Simulation summary

Nd2Zn2Ga3 [No. 63], spin-orbit: if heavy; anisotropic Eliashberg theory in r2SCAN; anisotropic Eliashberg T_c (r2SCAN, with any spin-orbit correction) 1.7 K
LiSc3Rh4 [R-3m]; anisotropic Eliashberg theory in r2SCAN; anisotropic Eliashberg T_c (r2SCAN, with any spin-orbit correction) 0.0 K
BeAl4 [No. 87], spin-orbit: if heavy; anisotropic Eliashberg theory in r2SCAN; anisotropic Eliashberg T_c (r2SCAN, with any spin-orbit correction) 3.4 K
LaNi2Al3 [No. 191], spin-orbit: if heavy; anisotropic Eliashberg theory in r2SCAN; anisotropic Eliashberg T_c (r2SCAN, with any spin-orbit correction) 2.3 K
TbPdCu4 [F-43m]; anisotropic Eliashberg theory in r2SCAN; anisotropic Eliashberg T_c (r2SCAN, with any spin-orbit correction) 0.2 K
A15 Mo3Ge [No. 223]; anisotropic Eliashberg theory in r2SCAN; anisotropic Eliashberg T_c (r2SCAN, with any spin-orbit correction) 1.3 K